Simulation summary

With r2SCAN+rVV10, we obtain for ScAlBr6 (space group R3) a total spin moment of 0.00 μB per formula unit. With r2SCAN meta-GGA, we obtain for Y2Al3 (space group Fdd2) a magnetic moment per formula unit of 0.18 μB. With PBEsol+SOC, we obtain for orthorhombic RhCo2Fe (space group Pmm2) (remark: not the ground state) a total magnetization of 5.91 μB per formula unit. Calculations on hexagonal ReMoTe4 (space group P-6m2) with DFT (PBE) (remark: another spin order may be lower) yield a magnetic moment of 0.70 μB/formula unit. Calculations on tetragonal In4Na2K3I9 (space group I4/mmm) with r2SCAN+rVV10 yield a net moment per formula unit of 0.00 μB. Calculations on orthorhombic NiKCs4O4 (space group Pbca) with r2SCAN+U (remark: the magnetic order is undecided) yield a total magnetic moment per formula unit of 0.00 μB. With r2SCAN+D4, we obtain for trigonal praseodymium oxysulphide (space group P-3m1) (remark: other calculations of this phase find no net moment) a magnetic moment of 4.0 μB per formula unit. Calculations on orthorhombic PdZrSi (space group Pnma) with r2SCAN meta-GGA yield a total magnetic moment of 0.00 μB/formula unit. With r2SCAN+D3(BJ)-ATM, we obtain for orthorhombic VWTa2S8 (space group Pmm2) (remark: another spin order may be lower) a magnetic moment of 2.23 μB per formula unit. With r2SCAN meta-GGA, we obtain for orthorhombic PdCa2Na7 (space group Cmcm) a total magnetic moment per formula unit of 0.00 μB. Calculations on cubic lead nickel tungstate (space group Fm-3m) with SCAN (remark: other calculations of this phase find no net moment) yield a magnetic moment per formula unit of 2.0 μB. With r2SCAN meta-GGA, we obtain for BaLa2ZnS5 (space group I4/mcm) a total magnetic moment per formula unit of 0.00 μB. With r2SCAN+rVV10, we obtain for orthorhombic Er3AsSeS (space group Imm2) (remark: 4f moments left out) a magnetic moment of 0.00 μB/formula unit. With r2SCAN meta-GGA, we obtain for trigonal Ni4Sr4Ge (space group P3m1) (remark: the magnetic order is undecided) a net magnetic moment of 0.67 μB per formula unit. With r2SCAN meta-GGA, we obtain for hexagonal Pt3PdRhBa (space group P-6m2) a total spin moment per formula unit of 0.00 μB. Calculations on orthorhombic V2SSe3 (space group Pmm2) with DFT-LDA (remark: another spin order may be lower) yield a magnetic moment of 1.57 μB/formula unit.